DFT results

BiAgBaTe₃ [P2₁/m] / r2SCAN shifted to the HSE06 gap+SOC / index of refraction along b at a wavelength of 589 nm 3.93 / 589 nm index of refraction with vibration direction approximately normal to (100) 3.87 / n(589 nm) at 9° from c 4.39
NbTlF₈ [Amm2] / G0W0+BSE / EB of the lowest-lying direct exciton 1.178 eV / reflectivity at 589 nm 7.160 % / refractive index at 589 nm 1.731
RhGdSi [Pnma] / DFT (r2SCAN) / d ln M/d ln V 0.00 / bulk modulus 117 GPa
Ru₃NbTaHf [P4mm] / r2SCAN+rVV10 / density of states N(E) averaged over approximately EF ± 0.2 eV 0.774 states/eV per atom
AlScSe₃ [Ama2] / r2SCAN and r2SCAN+rVV10 (remark: signs depend on the cell's orientation) / ionic contribution to the Pockels coefficient r33 1.35 pm/V / ionic contribution to the Pockels coefficient r23 -1.54 pm/V / ionic contribution to the Pockels coefficient r51 0.23 pm/V / ionic contribution to the Pockels coefficient r13 0.58 pm/V / ionic contribution to the Pockels coefficient r42 -0.17 pm/V
AuCa₂N [R3m] / DFT (r2SCAN) / mh* (ab plane) 3.0 m_0 / m*h,∥c 5.1 m_0
MoTiGeC₃ [P3m1], -1.6% biaxial strain in the (0001) plane / DFT-PBEsol (remark: without LO-TO splitting) / top zone-centre optical mode 790 cm-1
Ca₂Sb [I4/mmm], tellurium incorporated on the antimony sublattice, in the growth that favours it most / r2SCAN+rVV10 with HSE06 band edges (remark: further charges may be stable) / formation energy at the VBM for charge state +1 -0.10 eV
ZrIrPtIn [I-4m2] / DFT (r2SCAN) / reflectivity at 450 nm 55 % / reflectivity at 550 nm 55 % / reflectivity at 633 nm 55 % / reflectivity at 650 nm 55 %
SrTa7O9 [P4/mmm] / DFT-PBEsol / compression modulus 235 GPa
Pd₃Ba₂P₃ [Immm] / DFT (r2SCAN) / Fermi-level DOS projected onto Ba 5d orbitals (per eV per Ba atom) 0.20 / Fermi-level DOS projected onto Pd 4d orbitals (per eV per Pd atom) 0.25 / Fermi-level DOS projected onto P 3p orbitals (per eV per P atom) 0.37
K3Li2HgF9 [P-3m1] / DFT (r2SCAN) / ΔE to next VB (same spin) 0.00 eV
TaLa₃S₇ [Cmcm], +3% biaxial strain in the (001) plane / PET-OMAD-S+D3(BJ) (machine-learned potential) / volume per atom 23.1 A^3/atom
ordered Hf₀.₅Ti₃.₅CN [Pmm2], oxygen incorporated on the nitrogen sublattice (next to 2 Hf and 4 Ti), 1 in 6 / DFT-PBEsol / ΔE_sub -1.50 eV
Mg2Rh4Ga3 [C2/m] / DFT (r2SCAN) / Vzz at the Mg nucleus 1.31 ×10²¹ V/m² / Mg-site field-gradient asymmetry parameter 0.22 / absolute value of eQV_zz/h at the magnesium nucleus 6.28 MHz / maximum magnesium nuclear quadrupole resonance (NQR) frequency 1.87 MHz
PbSn₂Si₅ [P4̄2m], -2.25% uniaxial strain along [001] / hybrid DFT (HSE06) (remark: without LO-TO splitting) / top zone-centre optical mode 439 cm-1
Pu₂CaBr₆ [C2/m] / r2SCAN+rVV10 / n-type DOS effective mass 0.51 m_0 / conduction band effective density of states Nc at 300 K 9.3e+18 cm^-3 / splitting between the lowest CB and the next like-spin CB 0.08 eV / energy separation to the opposite-spin conduction band minimum 0.74 eV / hole effective mass 24 m_0 / hole density-of-states effective mass 16 m_0
GaTlSiO₄ [P6₃] / DFT (r2SCAN) / energy separation between the two highest valence bands 0.00 eV
Al₂FeZr₃Hf₃ [P6̄2m] / r2SCAN+SOC / μ_orb of Hf (spins ∥ b) -0.002 μB / μ_orb of Fe (spins ∥ b) 0.035 μB
V₂MgCuO₇ [P2/c] / DFT (r2SCAN) / effective mass of holes in the [101] direction 23 m_0
melt-quenched amorphous 74.2SiO₂–13.2P₂O₅–12.6Al₂O₃ (mol%) / DFT (r2SCAN) (remark: a learned potential made the glass) / total dielectric constant (electronic + ionic) 4.443
SnZr₂N [R3̄m] / DFT (r2SCAN) / Vzz at the Zr nucleus 1.15 ×10²¹ V/m² / Zr-site field-gradient asymmetry parameter 0.00 / absolute value of eQV_zz/h at the zirconium nucleus 4.90 MHz / maximum zirconium nuclear quadrupole resonance (NQR) frequency 1.47 MHz / Vzz at the Sn nucleus -29.6 ×10²¹ V/m² / Sn-site field-gradient asymmetry parameter 0.00
CeCdPa2O8 [I-4m2] / DFT (r2SCAN) / absolute value of eQV_zz/h at the oxygen nucleus 0.150 MHz / maximum oxygen nuclear quadrupole resonance (NQR) frequency 0.044 MHz
Na2YNpTe4 [P2/m] / r2SCAN+rVV10 / Np-site μ_spin magnitude (incl. SOC) 3.68 μB